Calculated properties

[r2SCAN] BGaNa₂S₄ (I4̄): hole mass (in the ab plane) = 0.98 m_e, hole mass (along c) = 0.45 m_e
[r2SCAN] Sc4Hf3NbN8 (R-3m): unscreened plasma energy of free electrons = 5.33 eV, least unscreened plasma energy over polarisations = 5.04 eV, lowest plasmon = 2.59 eV, width of clear window above plasmon = 0.00 eV, plasmonic quality −ε1/ε2 at 633 nm = 3.0, sunlight absorbed by an opaque piece = 31 %
[HSE06] Se₅Th₂ (Pbcn), P-for-Se substitution (P_Se), site 8d at 0.13 0.39 0.12: transition level above valence band (0/-1) = 0.00 eV, transition level below conduction band (0/-1) = 1.36 eV
[r2SCAN] (331) Al₂CY₆ surface (Fm3̄m): work function = 3.38 eV
[r2SCAN] SrPt3P (P4/nmm): resistivity rise at 300 K = 0.34 % per K, resistivity at 77 K = 44 μΩ cm, resistivity of 8nm wire along best of three axes at 300 K = 190 μΩ cm, current weighted mean free path at 300 K = 2.5 nm, Drude lifetime at 300 K = 2.0 fs, electronic thermal conductivity by Wiedemann Franz at 300 K = 4.1 W/(m K)
[r2SCAN+rVV10] melt-quenched amorphous 48.8SnO₂-22In₂O₃-29.3SiO₂ (mol%) (remark: a learned potential made the glass; this method failed its lab check; its conductivities tend to be low): Allen-Feldman thermal conductivity at 300 K = 0.676 W/(m K), thermal diffusivity at 300 K = 0.290 mm²/s
[r2SCAN] GaMn₄N₂Zn (P6̄m2): volume = 11.9 Å³/atom
[r2SCAN] HfZrAu4 (P4/mmm): sizes of spin moments (with spin-orbit coupling, Zr) = 0.23 μB, net spin moment (with spin-orbit coupling) = 0.41 μB per formula unit
[r2SCAN] Pd₆Sb₂Sn (P6̄2m): states at the Fermi level per eV per atom of its element (Pd 4d) = 0.20, states at the Fermi level per eV per atom of its element (Sn 5s) = 0.025, states at the Fermi level per eV per atom of its element (Sn 5p) = 0.41, states at the Fermi level per eV per atom of its element (Sb 5s) = 0.10, states at the Fermi level per eV per atom of its element (Sb 5p) = 0.34
[r2SCAN+rVV10] melt-quenched amorphous 55Al₂O₃-45TiO₂ (mol%) (remark: a learned potential made the glass): Cahill-Pohl minimum thermal conductivity at 300 K = 1.4 W/(m K), Cahill-Pohl minimum thermal conductivity at high temperature = 1.8 W/(m K), longitudinal speed of sound = 7.72 km/s, transverse speed of sound = 4.19 km/s
[r2SCAN] AgCa₂Si₃ (Fmmm): superconducting temperature at other mu star (0.10) = 0.00 K, superconducting temperature at other mu star (0.16) = 0.00 K
[r2SCAN] NiTh₃ (Cmcm), no spin: volume = 26.9 Å³/atom
[r2SCAN] La8PtZn2 (C2/m): electrons per atom (filled shells, Zn 3d) = 9.9, band centre from the Fermi level (filled shells, Zn 3d) = -7.07 eV
[r2SCAN+rVV10] cubic Co₂MnSi(111)/rhombohedral YOF(0001) stack (remark: this method failed a lab check: work of separation): work of separation = 1.09 J/m²
[HSE12s] MoO₈WZr (Cm): calculated band gap = 4.44 eV
[r2SCAN+rVV10] La₆P₅S (C2/m): shear modulus = 48.5 GPa, Young's modulus = 121 GPa, Poisson ratio = 0.25, density = 5.18 g/cm³, hydrostatic bulk modulus = 80.2 GPa, universal anisotropy index = 0.79
[r2SCAN+rVV10 with HSE06 band edges] alpha-BeI2 (Ibam), Se on I's site, in equilibrium with the phases into which the crystal would decompose: formation energy with Fermi level at valence band top (charge +1) = 1.59 eV, formation energy with Fermi level at valence band top (charge 0) = 2.08 eV, formation energy with Fermi level at valence band top (charge -1) = 3.80 eV
[r2SCAN] CrIr₅Ti₂ (Pbam): energy of formation = -0.71 eV/atom
[r2SCAN+SOC] Ni₃Pt (P4/mmm): magnetic anisotropy constant = 2.34 MJ/m³, magnetic anisotropy energy = 0.23 meV per magnetic atom, magnetic anisotropy field = 9.1 T, magnetic hardness parameter = 2.64, bound on the energy product = 84 kJ/m³, spin magnetisation = 0.65 T; vs lab value: Ni0.75Pt0.25 (alloy): saturation moment per atom 0.44 μB
[r2SCAN+U and HSE06] CaFe2O(BO3)2 (R32) (remark: signs depend on the cell's orientation): piezoelectric strain coefficient (d11) = -4.5 pC/N, piezoelectric strain coefficient (d14) = 12.0 pC/N
[r2SCAN] CaLa₂Rh₂ (P4/mbm): width of hyperbolic range = 0.00 eV, mean interband ε2 from 800 to 2500 nm = 37
[LDA] BeAl2SiN4 (I-42m) (remark: doubtful): hole mass (harmonic mean over directions) = 0.734 m_e
[r2SCAN] beryllium aluminium oxide (R3̄): net moment = 0.00 μB/atom
[r2SCAN] melt-quenched amorphous Mo₄₄B₄₀Ti₁₀W₆ (remark: a learned potential made the glass): density = 8.62 g/cm³